Computed values

| Formula | Symmetry | System | Theory | Near-Fermi-level density of states (DOS, window half-width ≈ 0.2 eV) [states/eV per atom] |
|---|---|---|---|---|
| Zr3SiSe | Cmcm, no. 63 | (001) biaxial strain, ε = +1.6% | vdW-DF-cx | 0.670 |
| PtNi3Si2 | P-6m2 | at 3 GPa | TM | 0.543 |